Simulation summary

When cubic In1 Pt1 Rh1 Sc1 in F-43m is calculated with HSE12, the unit cell volume is 269.1 Å³ and the number of formula units Z is 4. When rhombohedral magnesium sulfite in R-3 is calculated with r²SCAN, the unit cell volume (hexagonal axes, 90 atoms) is 1063 Å³ and the volume per atom is 11.81 Å³. We ran PET-OMAD-S (machine-learned potential) on tetragonal C1 Ge2 Si2 Sn1 in I-4m2 and found that its unit cell volume is 225.7 Å³ and its number of atoms in the cell is 12. When La21Fe8C12Sb7 in Fm-3m is calculated with r²SCAN, the unit cell volume (192 atoms) is 4520 Å³ and the volume per atom is 23.54 Å³. When Co2Pt5IrSi8 in Cm is calculated with MACE-MPA-0 (machine-learned potential), the unit cell volume (Z = 2) is 457.8 Å³. When MgLa2IrO6 in P21/c is calculated with MACE-MPA-0 (machine-learned potential), the unit cell volume (Z = 2) is 255.5 Å³. We ran r²SCAN on orthorhombic Ge1 O4 Pt1 in Cmmm and found that its unit cell volume (12 atoms) is 121.4 Å³. When rhombohedral Al2 O6 Sr1 Ti1 in R32 is calculated with rigid-ion Morse (force field), the unit cell volume (hexagonal axes, 30 atoms) is 317.1 Å³. When triclinic O8 Ti4 V1 in P1 is calculated with r2SCAN+U, the unit cell volume (Z = 1) is 149.4 Å³. When monoclinic Cl1 Nb1 S1 in P21/m is calculated with r2SCAN+rVV10, the unit cell volume (6 atoms) is 123.8 Å³. We ran HSE06 on Li2Zn3Ge3P4S4 in P-4 and found that its unit cell volume is 321.1 Å³ and its number of formula units Z is 1. When CsIH6 in R-3m is calculated with r²SCAN, the unit cell volume (hexagonal axes) is 467.7 Å³ and the number of atoms in the cell is 24. We ran PBEsol on high-pressure clinoenstatite (magnesium metasilicate) in C2/c and found that its unit cell volume is 405.1 Å³ and its number of formula units Z is 8. When orthorhombic Ag1 Cd3 Nb6 in Amm2 is calculated with PBEsol, the unit cell volume is 364.6 Å³ and the number of atoms in the cell is 20. When Cs2CdZrO4 in I-4 is calculated with PBEsol, the unit cell volume (16 atoms) is 340.2 Å³. We ran r²SCAN on tetragonal C2 Ge3 La2 Si1 W4 in I4mm and found that its unit cell volume is 403.9 Å³ and its number of atoms in the cell is 24. When TaRuGe in P4/nmm is calculated with r²SCAN, the unit cell volume is 95.43 Å³ and the number of formula units Z is 2. When trigonal B2 C2 Li1 in P-3m1 is calculated with r²SCAN, the unit cell volume (Z = 1) is 42.45 Å³. We ran PBE on tetragonal lanthanum tantalate in I-4m2 and found that its unit cell volume (Z = 2) is 196.6 Å³ and its volume per atom is 16.38 Å³. We ran LDA on rhombohedral yttrium(III) selenide in R-3m and found that its unit cell volume (hexagonal axes, Z = 3) is 396.9 Å³. When tetragonal Cu1 Ga1 I4 in I-4 is calculated with PET-OMat-S+D3(BJ) (machine-learned potential), the unit cell volume is 414.8 Å³ and the number of atoms in the cell is 12. We ran r²SCAN on tetragonal Mg3 Sc1 in P4/nmm and found that its unit cell volume (Z = 2) is 183.9 Å³. When cubic K5 O4 Rb3 in P-43m is calculated with r²SCAN, the unit cell volume is 276.7 Å³ and the number of formula units Z is 1. We ran GFN1-xTB (tight binding) on InAl3GaBP6 in Cm and found that its unit cell volume (24 atoms) is 497.6 Å³.